DFT results

Calculations on Au3SeF2 (Immm) with HISS yield a cell volume V (12 atoms) of 220.4 Å³ and a volume per atom of 18.37 Å³.
With rSCAN, we obtain for BaSrPt₁₀ (P6/mmm) a volume of the unit cell of 229.0 Å³ and a number of formula units Z of 1.
With r2SCAN+rVV10, we obtain for ZnBeO₂ (Pna2₁) a unit cell volume of 142.9 Å³ and a number of formula units Z of 4.
Calculations on Nd(NO3)(OH)2 (P-1) with r2SCAN+rVV10 yield a unit cell volume of 189.4 Å³ and a number of atoms in the cell of 18.
With r2SCAN+U, we obtain for MnF4 (I41md) a cell volume (20 atoms) of 228.2 Å³ and a volume per atom of 11.41 Å³.
With r2SCAN+rVV10, we obtain for C6H28As4N2O20Zn4 (P-1) a conventional cell volume (Z = 1) of 558.7 Å³.
With SevenNet-l3i5 (machine-learned potential), we obtain for Fe2CoNi (Pmmm) a unit cell volume of 45.72 Å³ and a number of atoms in the cell of 4.
Calculations on Pb₂CdS₂Se (P3̄m1) with DFT (LDA) yield a unit cell volume of 141.5 Å³ and a number of formula units Z of 1.
Calculations on SnMoS₄ (Cm) with PBE+D3(BJ) yield a unit cell volume of 234.6 Å³ and a number of atoms in the cell of 12.
With HSEsol, we obtain for Mg8InTe6Se3 (P1) a volume of the conventional unit cell (Z = 2) of 1110 Å³.
Calculations on Rb₂Ra₂S₂O (Cm) with PET-MAD-S 1.6 (machine-learned potential) yield a unit cell volume of 532.9 Å³, a number of atoms in the cell of 14 and a volume per atom of 38.06 Å³.
Calculations on Be4SbTe2I (I-42m) with r2SCAN+rVV10 yield a unit cell volume of 368.2 Å³ and a number of atoms in the cell of 16.
Calculations on OsSbSe (P2₁/c) with CHGNet 0.3.0 (machine-learned potential) yield a volume of the conventional unit cell of 245.5 Å³ and a number of atoms in the cell of 12.
With r2SCAN+rVV10, we obtain for Cs₂NiTe₂ (Immm) a unit-cell volume of 361.5 Å³, a number of formula units Z of 2 and a volume per atom of 36.15 Å³.
With DFT-PBE, we obtain for Pt2As (P4/nmm) a cell volume of 103.3 Å³ and a number of formula units Z of 2.
Calculations on BaH4O2Br2 (C2/c) with r2SCAN+D3(BJ)-ATM yield a unit cell volume of 567.7 Å³ and a number of formula units Z of 4.
With PBE+U, we obtain for Sr3MnFeO6 (R-3c) a volume of the conventional unit cell (hexagonal axes) of 896.9 Å³, a number of formula units Z of 6 and a volume per atom of 13.59 Å³.
With PET-OMat-S (machine-learned potential), we obtain for ordered PbSi₀.₅Ge₁.₅ (P3m1) a unit-cell volume (6 atoms) of 176.3 Å³.
With DFT-r2SCAN, we obtain for Sr₃BiGaHf₄Ge₃O₂₀ (C2) a unit-cell volume (Z = 2) of 890.9 Å³.
With DFT-PBEsol, we obtain for Hf₃TiP₄ (P3m1) a volume of the unit cell of 136.0 Å³, a number of formula units Z of 1 and a volume per atom of 17.00 Å³.
Calculations on CoAs₆Te₂ (P6̄2m) with DFT-PBEsol yield a unit-cell volume of 191.7 Å³, a number of atoms in the cell of 9 and a volume per atom of 21.30 Å³.
Calculations on Pb₂TiSnO₆ (I4mm) with TPSS yield a unit cell volume (Z = 2) of 261.6 Å³.
With r2SCAN-L, we obtain for PdSnTe (F4̄3m) a cell volume (Z = 4) of 301.4 Å³.
With DFT-r2SCAN, we obtain for CuPtAl₁₂ (R3̄) a cell volume V (hexagonal axes) of 641.1 Å³ and a number of atoms in the cell of 42.
Calculations on ordered Mg₀.₅Hg₀.₅S (Cm) with PBE0 yield a unit cell volume of 177.4 Å³ and a number of atoms in the cell of 8.
Calculations on SnSi₂ (Fm3̄m) with MACE-MPA-0 (machine-learned potential) yield a unit-cell volume (12 atoms) of 269.0 Å³.
Calculations on Ta₄₉Si₁₅ (P1) with DFT-r2SCAN yield a unit-cell volume (Z = 1) of 1083 Å³ and a volume per atom of 16.92 Å³.
Calculations on Nb₂W₂Mo₃ (C2/m) with PET-OMat-S (machine-learned potential) yield a volume of the unit cell (Z = 2) of 231.4 Å³.
With optB88-vdW, we obtain for In₅AlSb₂As₄ (Pmm2) a unit cell volume (12 atoms) of 370.8 Å³ and a volume per atom of 30.90 Å³.
With DFT-PBEsol, we obtain for Na6O2ClBr (Cmmm) a conventional cell volume of 368.3 Å³, a number of atoms in the cell of 20 and a volume per atom of 18.41 Å³.
With r2SCAN+rVV10, we obtain for SrGa₂Te₄ (I422) a unit cell volume of 456.5 Å³, a number of formula units Z of 2 and a volume per atom of 32.61 Å³.
With DFT-PBEsol, we obtain for KGeAs (P63mc) a volume of the conventional unit cell of 159.8 Å³ and a number of atoms in the cell of 6.